DFT results

YScAg2 [Fm-3m]
functional: PBE
total magnetic moment per formula unit: 0.00 μB

orthorhombic Li5 Sb1 Se4 [Immm]
functional: r2SCANh
net moment per formula unit: 0.00 μB

orthorhombic Ba1 Ge1 K2 S4 [Cmc2_1]
functional: PBE
net magnetic moment: 0.00 μB per formula unit

orthorhombic Cd1 Ga2 O2 [Pbca]
functional: r2SCAN
net moment: 0.00 μB/formula unit